Task: estimate the r²SCAN result for the interface between Re and AlGaSb₂(001).
Answer: interface energy E_int 1.35 J/m2

Task: estimate the r²SCAN result for the interface between RhO₂ and AlN(10-10).
Answer: interface energy E_int -2.49 J/m2

Task: estimate the r²SCAN result for the interface between YSi and Si(111), with Sc segregation.
Answer: interface energy E_int 0.25 J/m2

Task: estimate the r²SCAN result for the interface between Ti and CdSe(000-1).
Answer: interface energy E_int -1.39 J/m2

Task: estimate the r²SCAN result for the interface between Zr₅Si₃ and SiGe(110).
Answer: interface energy E_int 0.81 J/m2

Task: estimate the r²SCAN result for the interface between Au and InGaAs₂(110).
Answer: interface energy E_int 0.526 J/m2

Q: What does r²SCAN give for the interface between IrSi and diamond(110)?
A: The interface energy E_int is 4.67 J/m2.

Task: estimate the r²SCAN result for the interface between Ni₂Si and ZnO(000-1).
Answer: interface energy E_int 1.62 J/m2

Q: What does r²SCAN give for the interface between ScPd₂Ga and InP(001)?
A: The interface energy E_int is 0.26 J/m2.

Q: What does r²SCAN give for the interface between ZrNi and Si(110)?
A: The interface energy E_int is -0.27 J/m2.

Q: What does r²SCAN give for the interface between VSi₂ and 4H-SiC(000-1)?
A: The interface energy E_int is 2.50 J/m2.

Task: estimate the r²SCAN result for the interface between YPt₂ and AlGaN₂(0001).
Answer: interface energy E_int 0.74 J/m2

Task: estimate the r²SCAN result for the interface between VH₂ and Si(001).
Answer: interface energy E_int 1.33 J/m2

Q: What does r²SCAN give for the interface between Er₃Si₅ and InGaAs₂(001)?
A: The interface energy E_int is 0.0594 J/m2.

Task: estimate the r²SCAN result for the interface between OsB₂ and Ge(110).
Answer: interface energy E_int 1.39 J/m2

Task: estimate the r²SCAN result for the interface between Nb₆C₅ and Ge(001).
Answer: interface energy E_int 1.04 J/m2

Task: estimate the r²SCAN result for the interface between TiTe and ZnO(0001).
Answer: interface energy E_int -4.21 J/m2

Q: What does r²SCAN give for Zr2Ag on c-BN(001)?
A: The interface energy E_int is 2.17 J/m2.

Q: What does r²SCAN give for Zr5Ge3 on InGaP2(110)?
A: The interface energy E_int is -0.10 J/m2.

Q: What does r²SCAN give for the interface between Sc₃In and Ge(111)?
A: The interface energy E_int is -1.08 J/m2.

Task: estimate the r²SCAN result for the interface between W and InAlP₂(110).
Answer: interface energy E_int 1.61 J/m2

Q: What does r²SCAN give for the interface between Mo₅Si₃ and InAlAs₂(001)?
A: The interface energy E_int is 1.55 J/m2.

Task: estimate the r²SCAN result for the interface between YRh and Si(111).
Answer: interface energy E_int -0.52 J/m2

Q: What does r²SCAN give for the interface between HfAl₃ and AlGaN₂(000-1)?
A: The interface energy E_int is 1.32 J/m2.